Computed values

We ran GW (G0W0 from r²SCAN) on tetragonal SrS3 (space group P-421m, No. 113) and found that its calculated Eg (direct) is 3.17 eV, its Z factor at the valence band edge is 0.77, its quasi-particle pole strength at the conduction band bottom is 0.79, its calculated band-gap energy (incl. SOC) is 3.16 eV and its calculated SOC-corrected minimum direct gap is 3.16 eV.